Computed values

Compound  Space group  experiment  Functional  Result
Y4Fe3CoB4 (yttrium iron cobalt boride)  P-4m2  -  PBEsol+DMFT at 600 K with a fixed double counting  magnetic-ion contribution to the states at the poorer edge of the DMFT gap (0 if there is no gap or a wide band sets it) 0.00 %; electronic heat capacity coefficient by DMFT 56 mJ/(mol K²)
Sc6Rh5Au intermetallic  Cmmm  -  DFT-r2SCAN  energy above hull (E_hull) 35 meV/atom; cohesive energy (E_coh) 5.57 eV atom⁻¹; electronic density of states at the Fermi level N(E_F) 0.51 per eV per atom; band value of the electronic specific heat coefficient 14.4 mJ/(mol K²); crystal density 7.98 g/cm^3; formation energy with SOC -1.008 eV atom⁻¹
BaLa2Ni intermetallic  R3m  -  DFT-r2SCAN  energy above hull (E_hull) 79 meV/atom; cohesive energy (E_coh) 3.72 eV atom⁻¹; electronic density of states at the Fermi level N(E_F) 0.91 per eV per atom; band value of the electronic specific heat coefficient 8.60 mJ/(mol K²); crystal density 5.08 g/cm^3
Ta4AlP (tantalum aluminum phosphide)  P4/mcc  -  DFT-r2SCAN  energy above hull (E_hull) 71 meV/atom; cohesive energy (E_coh) 6.96 eV atom⁻¹; electronic density of states at the Fermi level N(E_F) 0.46 per eV per atom; band value of the electronic specific heat coefficient 6.54 mJ/(mol K²); crystal density 13.32 g/cm^3; formation energy with SOC -0.506 eV atom⁻¹
Zr6PdC4  Cmcm  -  DFT-r2SCAN  energy above hull (E_hull) 3 meV/atom; cohesive energy (E_coh) 7.15 eV atom⁻¹; electronic density of states at the Fermi level N(E_F) 0.32 per eV per atom; band value of the electronic specific heat coefficient 8.4 mJ/(mol K²); crystal density 6.97 g/cm^3
La3PdN  Pnma  -  DFT-r2SCAN  energy above hull (E_hull) 0.0 meV/atom; cohesive energy (E_coh) 5.11 eV atom⁻¹; electronic density of states at the Fermi level N(E_F) 0.86 per eV per atom; band value of the electronic specific heat coefficient 10.15 mJ/(mol K²); crystal density 7.16 g/cm^3
PtB (platinum boride)  P-3m1  -  DFT-r2SCAN  lowest optical-branch frequency at the BZ center (negative for an imaginary mode) 70.06 cm^-1; mean coefficient of linear thermal expansion at T = 300 K 7.024 ×10⁻⁶ K⁻¹; in-plane (⊥ c) coefficient of linear thermal expansion at 300 K 8.219 ×10⁻⁶ K⁻¹; linear thermal expansion coefficient parallel to the c axis at 300 K 4.633 ×10⁻⁶ K⁻¹; Grüneisen constant γ at 300 K 1.629; isobaric heat capacity C_p at T = 300 K 38.50 J/(mol K)
MoFe3Ni12 intermetallic  P4/mmm  -  DFT-r2SCAN  energy above hull (E_hull) 34 meV/atom; cohesive energy (E_coh) 4.79 eV atom⁻¹; electronic density of states at the Fermi level N(E_F) 0.69 per eV per atom; band value of the electronic specific heat coefficient 25.9 mJ/(mol K²); crystal density 9.09 g/cm^3
SrLa5Au6 intermetallic  Cmmm  -  DFT-r2SCAN  energy above hull (E_hull) 54 meV/atom; cohesive energy (E_coh) 4.33 eV atom⁻¹; electronic density of states at the Fermi level N(E_F) 0.75 per eV per atom; band value of the electronic specific heat coefficient 21.2 mJ/(mol K²); crystal density 10.08 g/cm^3; formation energy with SOC -0.848 eV atom⁻¹
Ra2MgPtO6 (radium magnesium platinum oxide)  Fm-3m  -  DFT-r2SCAN  energy above hull (E_hull) 11 meV/atom; cohesive energy (E_coh) 4.75 eV atom⁻¹; electronic density of states at the Fermi level N(E_F) 0.23 per eV per atom; band value of the electronic specific heat coefficient 5.5 mJ/(mol K²); crystal density 9.20 g/cm^3; formation energy with SOC -2.024 eV atom⁻¹
MnPdGe  Pnma  -  DFT-r2SCAN  energy above hull (E_hull) 21 meV/atom; cohesive energy (E_coh) 4.12 eV atom⁻¹; electronic density of states at the Fermi level N(E_F) 0.46 per eV per atom; band value of the electronic specific heat coefficient 3.27 mJ/(mol K²); crystal density 8.38 g/cm^3
α-Ta5Si3  -  standard entropy 280.75 J/(mol K) (298 K)  DFT-r2SCAN  S_vib at 50 K 18.4 J/(mol K); S_vib at 100 K 71.2 J/(mol K); S_vib at 200 K 164.8 J/(mol K); S_vib at 298 K 232.8 J/(mol K); S_vib at 600 K 364.0 J/(mol K); S_vib at 1000 K 464.0 J/(mol K)